Simulation summary

triclinic C10H12N2O8S2 (No. 2)
functional: r2SCAN+rVV10
effective mass of electrons: 6.40 m_0

rhombohedral Ga2Al2BAs5 (No. 160)
functional: GGA-PBEsol
elastic stiffness constant C44: 39.78 GPa
Poisson's ratio (Voigt–Reuss–Hill average): 0.259
Vickers hardness HV from an empirical formula: 6.675 GPa
longitudinal sound speed in the polycrystalline material: 5.442 km/s
polycrystalline transverse sound velocity: 3.102 km/s
Debye temperature (elastic): 372.5 K